Calculations on half-Heusler DyNiSb(110) with a cubic CoSi(110) overlayer with r2SCAN+rVV10 (remark: this method failed a lab check: work of separation) yield an ideal work of separation (W_sep) of 2.81 J/m². With r2SCAN+rVV10, we obtain for orthorhombic La₄O₄Se₃(100) with a cubic RbH(100) overlayer an ideal work of separation (W_sep) of 0.40 J/m², a minimum interfacial distance of 2.46 Å and an interface dipole of -0.78 eV. Calculations on fluorite CaF₂(110) with an orthorhombic InS(100) overlayer with r2SCAN+rVV10 yield an ideal work of separation (W_sep) of 0.20 J/m², a minimum interfacial distance of 3.02 Å and an interface dipole of 0.39 eV. With r2SCAN+rVV10, we obtain for cubic AlAs(110) with a cubic LaPt₂(110) overlayer (remark: this method failed a lab check: work of separation) an ideal work of separation (W_sep) of 1.94 J/m². With r2SCAN+rVV10, we obtain for monoclinic Al₂O₃(100) with a cubic CdS(100) overlayer an ideal work of separation (W_sep) of 0.521 J/m², a minimum interfacial distance of 2.39 Å and an interface dipole of 0.340 eV. With r2SCAN+rVV10, we obtain for monoclinic Pb₂O₃(10-2) with an orthorhombic PbZrO₃(011) overlayer an ideal work of separation (W_sep) of 1.15 J/m², a minimum interfacial distance of 2.18 Å and an interface dipole of 0.43 eV. With r2SCAN+rVV10, we obtain for α-B₆O(01-12) with an α-Cr₂O₃(01-12) overlayer an ideal work of separation (W_sep) of 2.22 J/m², a minimum interfacial distance of 1.46 Å and an interface dipole of -1.05 eV. Calculations on cubic Si(110) with an orthorhombic Gd₃NbO₇(100) overlayer, coincidence cell 2 with r2SCAN+rVV10 yield an ideal work of separation (W_sep) of 1.66 J/m², a minimum interfacial distance of 1.65 Å and an interface dipole of -3.18 eV. With r2SCAN+rVV10, we obtain for cubic CaS(100) with a TiSi₂(010) [Cmcm] overlayer (remark: this method failed a lab check: work of separation) an ideal work of separation (W_sep) of 0.875 J/m². Calculations on a RuAl(110) coating on BaSO₄(001) (baryte structure) with r2SCAN+rVV10 (remark: this method failed its lab check) yield a separation work of 0.52 J/m², an adhesion work (no more than twice the surface energy of the metal) of 0.52 J/m² and a θ_c of 144 °. Calculations on trigonal BiPO₄(0001) with an orthorhombic CaSO₄(100) overlayer, coincidence cell 3 with r2SCAN+rVV10 yield an ideal work of separation (W_sep) of 0.602 J/m², a minimum interfacial distance of 2.26 Å and an interface dipole of 0.613 eV. With r2SCAN+rVV10, we obtain for F-43m GaP(110) on R-3m RbHoS2(11-20), fit 2 an ideal work of separation (W_sep) of 0.641 J/m², a minimum interfacial distance of 2.36 Å and an interface dipole of 1.41 eV.